Computed values

formula; space group; method; remark; result
cubic perovskite lead metagermanate; -; hybrid DFT (HSE06); -; total magnetic moment 0.00 μB/formula unit
Ag2 O7 P2; C2/m; DFT (r2SCAN); -; net moment per formula unit 0.00 μB
Al1 Cu4 Zn5; R3̄m; DFT (r2SCAN); -; magnetic moment 0.00 μB per formula unit
CuFe5Se6; P-3m1; RPBE; another spin order may be lower; total spin moment per formula unit 4.99 μB
C₄H₁₀Br₂CuN₁₀; P1̄; HSEsol; -; magnetic moment 1.00 μB per formula unit
C₆H₈CoO₄; C2/c; r²SCAN+rVV10; -; net moment 3.00 μB per formula unit
B1 Be1 Li1 O3; P1̄; DFT (r2SCAN); -; net magnetic moment 0.00 μB/formula unit
Cu2 Rh1 S4 Si1; I4̄2m; hybrid DFT (HSE06); -; net magnetic moment 0.00 μB/formula unit